Calculated properties

C₁₀H₁₈O₄ [P1̄] / r²SCAN+rVV10 / mean C Bader volume: 7.8 Å³ / mean H Bader volume: 6.4 Å³ / mean O Bader volume: 15.4 Å³
Ta₆NbMo₅ [Cmmm] / r²SCAN / Bader partial charge averaged over Ta sites: 0.46 e / Bader partial charge averaged over Nb sites: 0.21 e / Bader partial charge averaged over Mo sites: -0.59 e
MgSn₂O₃ [Pnma], antisite tin on the magnesium sublattice / r²SCAN with HSE06 band edges / (2+/0) charge transition level above the VBM: 0.58 eV / (2+/0) charge transition level below the CBM: 1.05 eV / (0/2−) charge transition level above the VBM: 1.57 eV
Mo₂Ni [I4/mmm] / r²SCAN / mean atomic volume: 13.9 A^3/atom
Sr2Y2CuAgSe6 [Amm2] / r²SCAN / me*: 0.67 mₑ
TiPt₈ [I4/mmm], T = 600 K / r²SCAN (remark: metallic, and in good metals electrons carry most of the heat; by r2SCAN, their part is 60 W/(m K) at 300 K; the lattice part leaves out scattering by electrons, so may be too high) / phononic part of the thermal conductivity for heat flow along the crystallographic a axis: 2.5 W/m-K / lattice thermal conductivity along [010]: 2.5 W/m-K / c-axis lattice thermal conductivity: 2.9 W/m-K
Ti2CuAl3 [Cmmm] / EAM (force field) (remark: doubtful: it relaxed to a cell whose proportions differ from the given one's by over 8%) / softest optical mode frequency at q = 0 (negative if unstable): 121.2 cm-1
ZnAl4As4S [R3m] / GGA-PBEsol / ε(0): 11.4
Al₅Si₁₈C₂₀PN₄ [P1] / HSEsol / ΔHf: -0.48 eV/atom
AgPdSe2 [R-3m] / r²SCAN / EFG Vzz (Ag): -1.31 ×10²¹ V/m² / Ag-site field-gradient asymmetry parameter: 0.00 / EFG Vzz (Se): 1.52 ×10²¹ V/m² / Se-site field-gradient asymmetry parameter: 0.00
melt-quenched amorphous Sr–Ti–O (20 at.% Sr, 20 at.% Ti and 60 at.% O), carbon interstitial, arithmetic mean over sites / HSE (remark: this method missed its lab check; a learned potential made the glass) / vertical level position in the gap measured from EV, charge change -1 to -2: 4.75 eV / vertical charge transition level below the CBM, charge -1 to -2: 0.06 eV / vertical level position in the gap measured from EV, charge change -2 to -1: 2.69 eV / vertical charge transition level below the CBM, charge -2 to -1: 2.11 eV
MgZn2Te3 [I-4m2], (100) surface, 4.4 Å film / HSE / average nearest-neighbour interatomic distance: 2.606 angstrom / distance between the top and bottom atomic planes of the slab: 2.981 angstrom / smallest interatomic separation: 2.571 angstrom